Computed values

| crystal | symmetry | case | functional | remark | surface energy [J m-2] |
|---|---|---|---|---|---|
| La6Bi2Sb3Se | No. 12 | (001) face, outermost layer half a layer of Se, subsurface La | r2SCAN+rVV10 | - | 1.2 |
| VGe | No. 198 | (001) face, 7.2 Å thick film | WC | doubtful: it includes the strain energy of another functional's geometry | 1.8 |
| RbVCl6 | C2/c | (001) surface | r2SCAN+rVV10 | - | 0.2 |
| HfInSe2 | R3m | (11-20) surface, 5.4 Å film | DFT-LDA | - | 0.8 |
| Fe5SiB2 | I4/mcm | (112) surface | DFT (r2SCAN) | - | 2.4 |
| TlCu4S3 | No. 123 | (001) face, outermost layer half a layer of Tl, subsurface S | DFT (r2SCAN) | - | 0.2 |
| TiNb4 | Fmmm | (113) surface, ending in Nb over Nb and Ti | DFT (r2SCAN) | - | 2.3 |
| Sr6FeIr2O12 | No. 12 | (001) face, outermost layer 3 O, subsurface 3 Sr | DFT (r2SCAN) | - | 0.8 |